Computed values

the study of a defect in HSE06 (with r2SCAN's lattice and size correction) gives Sc_Ca in Ti3CaO7 (Pnma) a HSE06 donor ionization energy of 0.77 eV and a deepest defect transition level measured from the nearer of the VBM and CBM (HSE06) of 0.77 eV.
the study of a defect in HSE06 (with r2SCAN's lattice and size correction) gives H_i in InBr (indium monobromide) (Cmcm) a HSE06 donor ionization energy of 0.61 eV, a defect acceptor charge transition level (CTL) relative to EV from the HSE06 hybrid functional of 0.89 eV, a deepest defect transition level measured from the nearer of the VBM and CBM (HSE06) of 0.61 eV and an E_f(H_i⁺, EF = E_VBM) from HSE06 referenced to H2(g) of 0.92 eV.
the study of a defect in HSE06 (with r2SCAN+rVV10's lattice and size correction) predicts that Cr on Mg's site in zinc-blende MgSe (F-43m) has a HSE06 donor ionization energy of 2.66 eV, a defect acceptor charge transition level (CTL) relative to EV from the HSE06 hybrid functional of 2.95 eV and a deepest defect transition level measured from the nearer of the VBM and CBM (HSE06) of 1.00 eV.